{"formula": "glassy Ta2O5", "case": "Ge(Ta) center", "xc": "HSE", "remark": "this method missed its lab check; a learned potential made the glass; often inside a band", "1σ site-to-site variation in the vertical trap level above E_V, charge state change -2 to -3 [eV]": 0.26}
{"formula": "amorphous Hf2Si2O5N2", "case": "Y on Hf's site", "xc": "HSE", "remark": "this method missed its lab check in oxides; a learned potential made the glass", "1σ site-to-site variation in the vertical trap level above E_V, charge state change 0 to -1 [eV]": 0.20}
{"formula": "amorphous TiO2", "case": "interstitial C", "xc": "HSE", "remark": "this method missed its lab check; a learned potential made the glass; only 3 of 6 sites gave a value", "1σ site-to-site variation in the vertical trap level above E_V, charge state change +3 to +4 [eV]": 0.93}
{"formula": "glassy Al2HfO5", "case": "C(O) center", "xc": "HSE", "remark": "this method missed its lab check; a learned potential made the glass", "1σ site-to-site variation in the vertical trap level above E_V, charge state change -2 to -1 [eV]": 0.83}
{"formula": "glassy SiN1.333", "case": "Fe(Si) center", "xc": "HSE", "remark": "this method missed its lab check in oxides; a learned potential made the glass; only 2 of 6 sites gave a value", "1σ site-to-site variation in the vertical trap level above E_V, charge state change +1 to 0 [eV]": 0.59, "1σ site-to-site variation in the vertical trap level above E_V, charge state change -3 to -2 [eV]": 0.13}
{"formula": "glassy InGaZnO4", "case": "Cu(i) center", "xc": "HSE", "remark": "this method missed its lab check; a learned potential made the glass; only 2 of 6 sites gave a value", "1σ site-to-site variation in the vertical trap level above E_V, charge state change +2 to +3 [eV]": 0.05, "1σ site-to-site variation in the vertical trap level above E_V, charge state change +2 to +1 [eV]": 0.02}
{"formula": "glassy Al2SiO5", "case": "Nb(Al) center", "xc": "HSE", "remark": "this method missed its lab check; a learned potential made the glass; HSE06 spreads holes too much in silica; only 3 of 6 sites gave a value; often inside a band", "1σ site-to-site variation in the vertical trap level above E_V, charge state change 0 to -1 [eV]": 0.20}
{"formula": "amorphous HfSiO4", "case": "Ge on Hf's site", "xc": "HSE", "remark": "this method missed its lab check; a learned potential made the glass", "1σ site-to-site variation in the vertical trap level above E_V, charge state change -1 to 0 [eV]": 0.42, "1σ site-to-site variation in the vertical trap level above E_V, charge state change -1 to -2 [eV]": 0.39, "1σ site-to-site variation in the vertical trap level above E_V, charge state change -2 to -1 [eV]": 0.68}